{"formula": "hexagonal SrNiZn", "sg": "P-6m2", "xc": "r2SCAN", "nickel 3d occupation number per atom": 9.2, "DOS-weighted average of E − E_F over occupied Ni 3d states [eV]": -1.39, "zinc 3d occupation number per atom": 10, "DOS-weighted average of E − E_F over occupied Zn 3d states [eV]": -7.35}
{"formula": "cubic NbIrCuAl", "sg": "F-43m", "xc": "r2SCAN", "niobium 4d occupation number per atom": 4.3, "occupied Nb 4d band center relative to the valence band maximum [eV]": -3.01, "iridium 5d occupation number per atom": 8.0, "occupied Ir 5d band center relative to the valence band maximum [eV]": -3.52, "copper 3d occupation number per atom": 9.7, "occupied Cu 3d band center relative to the valence band maximum [eV]": -3.16}
{"formula": "monoclinic HfPd₈In₂", "sg": "C2/m", "xc": "r2SCAN", "hafnium 5d occupation number per atom": 2.6, "DOS-weighted average of E − E_F over occupied Hf 5d states [eV]": -3.26, "palladium 4d occupation number per atom": 9.3, "DOS-weighted average of E − E_F over occupied Pd 4d states [eV]": -2.92, "indium 5s occupation number per atom": 1.1, "DOS-weighted average of E − E_F over occupied In 5s states [eV]": -6.37}
{"formula": "tetragonal Mn₂CoInN", "sg": "P4/mmm", "xc": "r2SCAN", "manganese 3d occupation number per atom": 5.6, "DOS-weighted average of E − E_F over occupied Mn 3d states [eV]": -2.89, "cobalt 3d occupation number per atom": 7.8, "DOS-weighted average of E − E_F over occupied Co 3d states [eV]": -1.90, "indium 5s occupation number per atom": 1.3, "DOS-weighted average of E − E_F over occupied In 5s states [eV]": -6.75}
{"formula": "Bi2MgS4", "sg": "Fd-3m", "xc": "r²SCAN+rVV10", "bismuth 6s occupation number per atom": 2.0, "occupied Bi 6s band center relative to the valence band maximum [eV]": -9.70, "bismuth 6p occupation number per atom": 2.1, "sulfur 3p occupation number per atom": 4.9, "occupied S 3p band center relative to the valence band maximum [eV]": -2.21}
{"formula": "tetragonal Cs₂NaUOF₅", "sg": "I4mm", "xc": "r²SCAN+U", "cesium 5p occupation number per atom": 5.9, "occupied Cs 5p band center relative to the valence band maximum [eV]": -9.00, "uranium 6d occupation number per atom": 1.3, "occupied U 6d band center relative to the valence band maximum [eV]": -5.63, "uranium 5f occupation number per atom": 2.8, "occupied U 5f band center relative to the valence band maximum [eV]": -1.14}
{"formula": "monoclinic TlSnBr₂F", "sg": "P2₁/m", "xc": "r²SCAN+rVV10", "thallium 6s occupation number per atom": 1.9, "occupied Tl 6s band center relative to the valence band maximum [eV]": -3.41, "thallium 6p occupation number per atom": 0.5, "occupied Tl 6p band center relative to the valence band maximum [eV]": -3.05, "tin 5s occupation number per atom": 1.8, "occupied Sn 5s band center relative to the valence band maximum [eV]": -4.54}
{"formula": "triclinic C₄H₁₀Sb", "sg": "P-1", "xc": "r²SCAN+rVV10", "carbon 2p occupation number per atom": 3.4, "occupied C 2p band center relative to the valence band maximum [eV]": -5.99, "antimony 5s occupation number per atom": 1.6, "occupied Sb 5s band center relative to the valence band maximum [eV]": -8.53, "antimony 5p occupation number per atom": 2.9, "occupied Sb 5p band center relative to the valence band maximum [eV]": -2.74}
{"formula": "monoclinic C₁₃H₁₉NO₂", "sg": "Cc", "xc": "r²SCAN+rVV10", "carbon 2p occupation number per atom": 2.9, "occupied C 2p band center relative to the valence band maximum [eV]": -4.85, "hydrogen 1s occupation number per atom": 0.7, "occupied H 1s band center relative to the valence band maximum [eV]": -5.39, "oxygen 2p occupation number per atom": 4.7, "occupied O 2p band center relative to the valence band maximum [eV]": -4.25}
{"formula": "monoclinic Pt₂Sb", "sg": "C2/m", "xc": "r2SCAN", "platinum 5d occupation number per atom": 9.0, "DOS-weighted average of E − E_F over occupied Pt 5d states [eV]": -3.40, "antimony 5s occupation number per atom": 1.7, "DOS-weighted average of E − E_F over occupied Sb 5s states [eV]": -9.94, "antimony 5p occupation number per atom": 3.1, "DOS-weighted average of E − E_F over occupied Sb 5p states [eV]": -4.55}
{"formula": "triclinic BaHg₂TcF₈", "sg": "P-1", "xc": "r2SCAN", "fluorine 2p occupation number per atom": 5.7, "occupied F 2p band center relative to the valence band maximum [eV]": -3.94}
{"formula": "CaMg3Al2", "sg": "C2/m", "xc": "r2SCAN", "aluminum 3p occupation number per atom": 3.3, "DOS-weighted average of E − E_F over occupied Al 3p states [eV]": -2.05}